First-principles data

- monoclinic C7H6CuN5 in P21: r2SCAN+rVV10 unit cell volume (38 atoms) 385.3 Å³
- ZrIr2Ni in P4/mmm: LDA unit cell volume (Z = 1) 56.37 Å³